With r2SCAN+rVV10, we obtain for monoclinic BiTe2 [C2/m, No. 12] a second-order elastic constant C11 of 69.6 GPa, a second-order elastic constant C12 of 27.7 GPa, a second-order elastic constant C13 of 13.8 GPa, a second-order elastic constant C22 of 54.4 GPa, a second-order elastic constant C23 of 8.8 GPa and a second-order elastic constant C33 of 26.4 GPa.
Calculations on tetragonal La3MoN5 [I4/mcm, No. 140] with r2SCAN + spin-orbit coupling (remark: The undoped crystal's own electrons and holes change the coefficient by 10 μV/K or more up to 10¹⁹ per cm³ at 900 K, and the second set's often at heavier doping and lower temperature too. Those values hang on the gap, and on giving electrons and holes the same relaxation time. r2SCAN usually makes a gap too narrow. HSE06 gives these bands a gap of 1.48 eV) yield an undoped Seebeck coefficient at 600 K in the density-of-states scattering model of -8 μV/K and an undoped Seebeck coefficient at 900 K in the density-of-states scattering model of 74 μV/K.